Simulation summary

r2SCAN run on Ca2YCu (P4mm) finished: density of states at the Fermi energy = 0.66 per eV per atom
r2SCAN run on Rb₂PdC₂ (P-3m1) finished: Vzz(Rb) = 6.46 ×10²¹ V/m², asymmetry parameter η of the Rb EFG tensor = 0.00, magnitude of CQ(Rb) = 20.8 MHz, highest zero-field quadrupole resonance frequency of the Rb nuclei = 10.4 MHz, Vzz(C) = -5.07 ×10²¹ V/m², asymmetry parameter η of the C EFG tensor = 0.00
r2SCAN run on YVPt₂Sn₂ (Pmn2₁) finished: a-axis electron effective mass = 0.93 m_0, electron m* (∥ c) = 0.99 m_0, effective mass of electrons along the crystallographic b axis = 13 m_0
r2SCAN run on ScO (R-3m) finished: shear modulus = 63.9 GPa, Young's modulus = 166 GPa, Poisson's ratio = 0.30, ρ_calc = 3.56 g/cc, bulk modulus (K) = 135 GPa, universal anisotropy index A^U = 0.36
r2SCAN run on Sc₂Pt₄SnSi (Amm2) finished: occupation n_5p per Sn atom = 2.9, occupied Sn 5p band centre relative to EF = -4.29 eV, occupation n_3p per Si atom = 2.9, occupied Si 3p band centre relative to EF = -4.66 eV
r²SCAN+U run on KCo(HCO₂)₃ (P6₃22) finished: occupation n_2p per C atom = 2.0, occupied C 2p band centre relative to the VBM = -6.36 eV, occupation n_2p per O atom = 4.8, occupied O 2p band centre relative to the VBM = -3.59 eV
r2SCAN run on RbLi₆SbO₆ (R-3m) finished: mh* (ab plane) = 1.4 m_0, c-axis hole effective mass = 4.6 m_0
r2SCAN run on BaZnSnF₆ (P3) finished: minimum zinc–fluorine bond distance d_min = 1.98 Å, minimum tin–fluorine bond distance d_min = 2.21 Å, minimum barium–fluorine bond distance d_min = 2.67 Å